Computed values

Compound & Symmetry & Method & Enthalpy of formation [eV/atom] \\
\hline
A15 AlV3 & - & DFT-r2SCAN & -0.2 \\
Ga3Mg2Ru & No. 166 & MS-PBEl & -0.3 \\
MnCr2O4 & Fd-3m & DFT-r2SCAN & -2.4 \\
SrCaIr2N2 & P-4m2 & DFT-r2SCAN & -0.7 \\
MoSiC2 & R3m & DFT-r2SCAN & 0.2 \\
Al3Cu3NbTa & No. 99 & PET-OMAD-S (machine-learned potential) & -0.1 \\
Nb3Co6Si2 & Im-3m & DFT-r2SCAN & -0.4 \\
CaCl4CuNa & No. 91 & DFT-r2SCAN & -1.9 \\
Co2N2U & No. 99 & DFT-r2SCAN & -0.8 \\
BrHHfSe & No. 160 & r2SCAN+rVV10 & -1.3 \\
Al3NiRu & No. 156 & MS0 & -0.6 \\
HfZrGe2O8 & C2/m & DFT-PBEsol & -2.6 \\